DFT results

According to r2SCAN+rVV10, orthorhombic La4SnSbN (Cmcm) has a cell volume per atom of 30 Å3/atom. At the r2SCAN + SOC level, electrons in the conduction band of half-Heusler ScPdBi (remark: The undoped crystal's own electrons and holes change the coefficient by 10 μV/K or more up to 10¹⁹ per cm³ at 300 K, up to 10²⁰ at 600 K and up to 10²⁰ at 900 K, and the second set's often at heavier doping and lower temperature too. Those values, of which some even have their sign reversed, hang on the gap, and on giving electrons and holes the same relaxation time. HSE06 gives these bands a gap of 0.24 eV) shows an absolute Seebeck coefficient S(T = 600 K) at doping level N = 1e+18 cm⁻³ of 17 μV/K, an absolute Seebeck coefficient S(T = 600 K) at doping level N = 1e+19 cm⁻³ of -33 μV/K, an absolute Seebeck coefficient S(T = 600 K) at doping level N = 1e+20 cm⁻³ of -247 μV/K and an absolute Seebeck coefficient S(T = 600 K) at doping level N = 1e+21 cm⁻³ of -124 μV/K. At the r2SCAN+U and HSE06 level, K2NaMnO4 (Fddd) shows a frequency of the most intense IR-active phonon of 770 cm^-1, a band strength A of the most intense IR absorption of 854 km/mol, a sum of IR intensities of 3276 km/mol and a highest polar longitudinal optical phonon frequency of 863 cm^-1. According to HSE06 hybrid DFT, Tl2MgSnO6 (R3) has a calculated bandgap energy of 1.9 eV.